Computed values

spinel CuZr2S4
functional: r2SCAN
single-axis rms displacement u_rms (Cu, 0 K): 0.048 Å
single-axis rms displacement u_rms (Zr, 0 K): 0.040 Å
single-axis rms displacement u_rms (S, 0 K): 0.049 Å

antifluorite lithium oxide, calculated at 600 K
functional: r2SCAN
median MFP of heat-carrying phonons: 3.6 nm
median speed of heat-carrying phonons: 5.6 km/s
median heat-carrier lifetime: 0.64 ps